Computed values

Crystal  Symmetry  Functional  Remark  Result
HfNBr  Pmmn  HSEsol  -  net moment 0.00 μB/formula unit
LuNiC  P42/mmc  r2SCAN meta-GGA  -  net moment 0.00 μB/formula unit
La3CrS6  Pnnm  r2SCAN meta-GGA  the magnetic order is undecided  magnetic moment 3.0 μB/formula unit
CaMn2Bi2  P-3m1  HSE06 hybrid DFT  not the ground state  total spin moment per formula unit 9.86 μB
CoCu5  C2/m  PBEsol+SOC  other calculations of this phase find no net moment  total spin moment per formula unit 1.49 μB
W3Tc  Fm-3m  r2SCAN meta-GGA  -  total magnetic moment per formula unit 0.00 μB
FeBeB  Pnma  r2SCAN meta-GGA  -  magnetic moment 0.00 μB per formula unit
Ru3Co2Cu  Amm2  DFT-LDA  another spin order may be lower  total spin moment 2.15 μB/formula unit
K2MnF6  Fm-3m  r2SCAN+U  -  net moment 0.00 μB per formula unit
Cd27Be6Ga2S35  P1  HSEsol  -  magnetic moment per formula unit 0.00 μB
K2La2PaS6  C2/m  r2SCAN+rVV10  -  magnetic moment 1.00 μB/formula unit
Mn2Fe3Al4  P-3m1  DFT-LDA  -  net magnetic moment 5.31 μB per formula unit